According to PBE with harmonic transition-state theory and trapping, H in Pd containing 10 ppm of vacancies at 140 °C and +0.8 GPa (remark: positive pressure is hydrostatic tension) has a base-10 logarithm of the apparent diffusion coefficient D_app in m² s⁻¹ of -9.746.